DFT results

[r2SCAN0] Ba2V3O9 (P2_1, #4): calculated gap between filled and empty levels = 4.106 eV, largest spin moment on one atom = 1.031 μB
[WC] Ge7Si5 (Pm, #6), neutral Ge vacancy (site 5 of 7), 24-atom supercell: calculated gap between filled and empty levels = 0.000 eV
[optB88-vdW] In3PAs2 (P6_3mc, #186), neutral F at an interstitial site, 36-atom supercell: calculated gap between filled and empty levels = 0.000 eV
[hybrid DFT (HSE06)] Ga9NAs8 (P31m, #157), neutral H at an interstitial site, 36-atom supercell: calculated gap between filled and empty levels = 0.000 eV
[DFT (PBEsol)] In3Ga4AlN8 (R3m, #160), neutral native In interstitial, 48-atom supercell: calculated gap between filled and empty levels = 0.000 eV
[r2SCAN+D4] KAuTe (P63/mmc), As substituting for Te, 1 in 8: calculated gap between filled and empty levels = 0.000 eV
[hybrid DFT (HSE06)] Mg2SiO4 (P-3m1), In substituting for Si, 25% In: calculated gap between filled and empty levels = 0.000 eV, net spin moment of the cell = 1 μB, largest spin moment on one atom = 0.290 μB
[HISS] Ba2F2BrI (P4mm, #99), Br-site S, substitution level 1/4: calculated gap between filled and empty levels = 2.811 eV, net spin moment of the cell = 1 μB, largest spin moment on one atom = 0.865 μB
[DFT-LDA] PbSnS2 (P1, #1): calculated gap between filled and empty levels = 0.000 eV
[DFT (PBEsol)] LiSn15Se16 (Im-3m, #229): calculated gap between filled and empty levels = 0.000 eV
[optB88-vdW] HPbOI (C2/m, #12), neutral F at an interstitial site, 32-atom supercell: calculated gap between filled and empty levels = 0.000 eV
[r2SCAN+rVV10] WSTe (Cm, #8), Te-site Cl (site 2 of 4), 25% Cl-doped: calculated gap between filled and empty levels = 0.000 eV
[r2SCAN+rVV10] LiTlZnSe2 (P3m1, #156), Se-site As (next to 1 Li and 3 Zn), substitution level 1/12: calculated gap between filled and empty levels = 0.000 eV
[hybrid DFT (HSE06)] Fe2P2O7 (P21/c), neutral O vacancy (site 1 of 4), 44-atom cell: calculated gap between filled and empty levels = 3.799 eV, net spin moment of the cell = 32 μB, largest spin moment on one atom = 3.598 μB
[HISS] zinc tungstate (P2/c, #13), Zn-site Sb, substitution level 1/4: calculated gap between filled and empty levels = 0.357 eV, net spin moment of the cell = 1 μB, largest spin moment on one atom = 0.199 μB
[CAM-B3LYP] Ga7AlTe4Se4 (P3m1, #156), Ga-site Pb (site 5 of 7), substitution level 1/21: calculated gap between filled and empty levels = 1.126 eV, largest spin moment on one atom = 0.160 μB
[r2SCAN+D3(BJ)] Ga2SbBi (P-4m2, #115), neutral antisite Ga on the Sb sublattice, 32-atom supercell: calculated gap between filled and empty levels = 0.000 eV
[DFT-LDA] In3Ga2Al3As8 (Cm, #8): calculated gap between filled and empty levels = 0.064 eV
[DFT (r2SCAN)] 4H-zinc sulphide, S-site I (site 2 of 2), substitution level 1/16: calculated gap between filled and empty levels = 0.000 eV
[hybrid DFT (HSE06)] Sn3Ge8Si (P3m1), As substituting for Si, 1 in 4: calculated gap between filled and empty levels = 0.000 eV
[SCAN+rVV10] tungsten(VI) oxide (Pbcn, #60), W-site Hf, substitution level 1/8: calculated gap between filled and empty levels = 0.000 eV
[DFT (PBEsol)] In4Ga2As5Sb (P1, #1), neutral In vacancy (site 1 of 4), 24-atom supercell: calculated gap between filled and empty levels = 0.000 eV
[vdW-DF2] Ag3CuIn4Te8 (P-4, #81), In-site Cd (site 2 of 3), substitution level 1/8: calculated gap between filled and empty levels = 0.000 eV